{"formula": "Y3Ag3Ga8", "sg": "Immm", "xc": "r2SCAN meta-GGA", "formation energy relative to the convex hull [meV per atom]": 1, "crystal binding energy relative to isolated atoms [eV atom⁻¹]": 3.63, "density of states at the Fermi level [per eV per atom]": 0.21, "γ_band [mJ/(mol K²)]": 7.0, "ρ [g/cc]": 7.25}
{"formula": "CaZn", "sg": "No. 221", "xc": "r2SCAN, harmonic, at constant volume", "harmonic phonon specific heat C_ph at 298 K using the r2SCAN functional [J/(mol K)]": 48.2}
{"formula": "NbCo2Ir", "sg": "Cmcm", "xc": "r2SCAN meta-GGA", "formation energy relative to the convex hull [meV per atom]": 13, "crystal binding energy relative to isolated atoms [eV atom⁻¹]": 6.03, "density of states at the Fermi level [per eV per atom]": 0.51, "γ_band [mJ/(mol K²)]": 4.76, "ρ [g/cc]": 12.67, "formation energy E_f calculated with spin–orbit coupling (SOC) [eV atom⁻¹]": -0.284}
{"formula": "Se8TiV2Zr", "sg": "No. 10", "case": "under 1 GPa pressure", "xc": "PBEsol+DMFT", "coefficient of the T-linear term in the electronic heat capacity [mJ/(mol K²)]": 45.12}
{"formula": "AuGa4PdSr2", "sg": "No. 38", "xc": "r2SCAN meta-GGA", "formation energy relative to the convex hull [meV per atom]": 64, "crystal binding energy relative to isolated atoms [eV atom⁻¹]": 3.43, "density of states at the Fermi level [per eV per atom]": 0.39, "γ_band [mJ/(mol K²)]": 7.44, "ρ [g/cc]": 7.10, "formation energy E_f calculated with spin–orbit coupling (SOC) [eV atom⁻¹]": -0.628}
{"formula": "Br10CoEr6", "sg": "No. 2", "xc": "r2SCAN+rVV10", "constant-volume heat capacity at 50 K [J/(mol K)]": 207, "constant-volume heat capacity at 100 K [J/(mol K)]": 335, "constant-volume heat capacity at 200 K [J/(mol K)]": 398, "constant-volume heat capacity at 298 K [J/(mol K)]": 411, "constant-volume heat capacity at 600 K [J/(mol K)]": 422, "constant-volume heat capacity at 1000 K [J/(mol K)]": 423}
{"formula": "Ni9VZr2", "sg": "No. 123", "xc": "r2SCAN meta-GGA", "formation energy relative to the convex hull [meV per atom]": 68, "crystal binding energy relative to isolated atoms [eV atom⁻¹]": 5.13, "density of states at the Fermi level [per eV per atom]": 0.35, "γ_band [mJ/(mol K²)]": 9.8, "ρ [g/cc]": 8.61}
{"formula": "CdS2Zn", "sg": "No. 115", "xc": "a learned potential, harmonic, on a structure that the potential relaxed and DFT didn't", "first phononic band gap edge ratio from a machine-learned interatomic potential (upper/lower, 1 when there is no gap)": 1.37, "vibrational zero-point energy calculated with a machine learning force field [meV per atom]": 36.9, "MLIP vibrational entropy S_vib at 298 K [J/(mol K)]": 128.8}